We ran r2SCAN on tetragonal Al5LaNi (P4/mmm) and found that its mean imaginary part of the interband dielectric function from 800 to 2500 nm is 25.

We ran r2SCAN on rhombohedral PdPt2Rh4 (R-3m) and found that its mean imaginary part of the interband dielectric function from 800 to 2500 nm is 78.

When ScMg2Ru (Immm) is calculated with r2SCAN, the mean imaginary part of the interband dielectric function from 800 to 2500 nm is 25.

We ran r2SCAN on orthorhombic HfRu2Sc2 (Cmmm) and found that its mean imaginary part of the interband dielectric function from 800 to 2500 nm is 18.

We ran r2SCAN on monoclinic CNbTi2 (C2/m) and found that its mean imaginary part of the interband dielectric function from 800 to 2500 nm is 35.

We ran r2SCAN on hexagonal PtSnTm (P-62m) and found that its mean imaginary part of the interband dielectric function from 800 to 2500 nm is 16.

When rhombohedral CaLa3Ni8 (R3m) is calculated with r2SCAN, the mean imaginary part of the interband dielectric function from 800 to 2500 nm is 49.

We ran r2SCAN on orthorhombic CuRuZn6 (Cmmm) and found that its mean imaginary part of the interband dielectric function from 800 to 2500 nm is 38.

When CrIrO4 (Cmmm) is calculated with r²SCAN+U, the mean imaginary part of the interband dielectric function from 800 to 2500 nm is 11.

When tetragonal Bi4GaIn15 (P4/mmm) is calculated with r²SCAN+rVV10, the mean imaginary part of the interband dielectric function from 800 to 2500 nm is 79.